Calculated properties

Calculations on Pb$_{2}$BaCs$_{2}$Te$_{4}$ [C2/m, #12] with HSE yield a volume of the conventional unit cell of 813.2 Å³, a number of atoms in the cell of 18 and a volume per atom of 45.18 Å³.